r²SCANh predicts that Na2ZnGe2Se6 in I4/mcm has an energy of formation of -0.8 eV per atom.